1. CuTiSe2 [P3m1]: r²SCAN+rVV10 cell volume (Z = 1) 77.48 Å³
2. Sr<sub>9</sub>Cr<sub>5</sub>O<sub>18</sub> [Cmc2<sub>1</sub>, #36]: r²SCAN+U volume of the conventional unit cell 1756 Å³, number of atoms in the cell 128
3. ZrInSn [Cmcm]: PBEsol cell volume (12 atoms) 265.0 Å³
4. Cu<sub>2</sub>CdSiTe<sub>2</sub>S<sub>2</sub> [Fmm2, #42]: r²SCAN+rVV10 unit cell volume 734.7 Å³, number of formula units Z 4, volume per atom 22.96 Å³
5. Ga3PAs2 [P3m1]: AM05 unit cell volume (Z = 1) 133.9 Å³
6. AgCuNiSn [Pmn2<sub>1</sub>, #31]: PBE unit cell volume 124.0 Å³, number of formula units Z 2, volume per atom 15.50 Å³
7. WPt<sub>2</sub>Cu [P4/mmm, #123]: SevenNet-l3i5 (machine-learned potential) (remark: doubtful: it relaxed to a cell whose proportions differ from the given one's by over 8%) conventional cell volume (4 atoms) 59.37 Å³
8. CrTa3Se6 [P6322]: r2SCAN unit cell volume (Z = 2) 404.4 Å³, volume per atom 20.22 Å³
9. Zn<sub>3</sub>IrSn<sub>8</sub> [Pm-3m, #221]: MACE-MPA-0 (machine-learned potential) unit cell volume (12 atoms) 294.9 Å³, volume per atom 24.57 Å³
10. HfTiTa<sub>2</sub>Cr<sub>2</sub> [C2/m, #12]: HSE06 conventional cell volume (12 atoms) 193.7 Å³, volume per atom 16.14 Å³
11. TaAl [Cmmm, #65]: LDA cell volume 63.82 Å³, number of formula units Z 2
12. WPtAu [P4/nmm, #129]: HISS unit-cell volume 95.83 Å³, number of formula units Z 2
13. CaCo<sub>2</sub>PtO<sub>6</sub> [C2, #5]: r2SCAN cell volume V 237.0 Å³, number of atoms in the cell 20
14. Cs<sub>5</sub>H<sub>4</sub> [P-3m1, #164]: r²SCAN+rVV10 volume of the unit cell 335.2 Å³, number of formula units Z 1
15. zircon-type YCrO<sub>4</sub>: PBEsol conventional cell volume 311.6 Å³, number of atoms in the cell 24
16. WOCl<sub>4</sub> [I4, #79]: r²SCAN+D3 (remark: D3 may have made this false) volume of the unit cell (12 atoms) 281.9 Å³, volume per atom 23.49 Å³